Simulation summary

Calculations on Pb2ZrTiO6 (110) (I4mm) [perovskite (100)] on Cs2O (10-14) (R-3m) with r2SCAN+rVV10 with HSE06 band edges yield a ΔE_v (Pb2ZrTiO6 relative to Cs2O) of -0.29 eV.
With r2SCAN+rVV10 with HSE06 band edges, we obtain for Sc2S3 (001) (Fddd) on Y2O3 (110) (Ia-3) a ΔE_v (Sc2S3 relative to Y2O3) of 1.69 eV and a ΔE_c (Sc2S3 relative to Y2O3) of -2.06 eV.